DFT results

film of cubic BN(110) on TiCoSb(110) by r2SCAN+rVV10 with HSE06 band edges => valence-band offset (BN minus TiCoSb) -1.95 eV, conduction-band offset (BN minus TiCoSb) 2.44 eV
K₂CdO₂ (space group No. 139) by DFT-PBEsol => min. optical phonon freq. at Γ (imag. as negative) 80.52 cm-1
KYbP₂O₇ (space group No. 14) by DFT-r2SCAN => K-site V_zz -1.36 ×10²¹ V/m², asymmetry parameter of the electric field gradient at K 0.75, K quadrupolar coupling magnitude 1.98 MHz, highest zero-field quadrupole resonance frequency of the K nuclei 1.08 MHz
BaCaOS (space group No. 186) by PBEsol+U => min. optical phonon freq. at Γ (imag. as negative) 49.35 cm-1, average ε_∞ 4.055, static refractive index n(0) averaged over directions 2.014, optical anisotropy Δn (n_e − n_o) -0.011
Ba₂Ca₃Sb₄ (space group No. 14) by DFT-HSE06 => calculated minimum direct energy gap 1.02 eV, calculated band gap in the presence of spin-orbit coupling 0.89 eV, calculated minimum direct band gap with spin-orbit coupling 0.90 eV
Cu₃Al₂ (space group No. 166) by DFT-r2SCAN => imaginary part of the dielectric constant due to interband transitions at 3 eV 16, imaginary part of the dielectric constant due to interband transitions at 5 eV 7.0
Ti(101̄0) contact to MgO(100) by r2SCAN+rVV10 with HSE06 band edges (remark: this method failed a lab check: a barrier's change between two metals on one substrate) => n-type barrier height 2.21 eV, p-type barrier height 4.49 eV
ScCuZn₂ (space group No. 216) by DFT-r2SCAN => imaginary part of the dielectric constant due to interband transitions at 3 eV 8.6, imaginary part of the dielectric constant due to interband transitions at 5 eV 12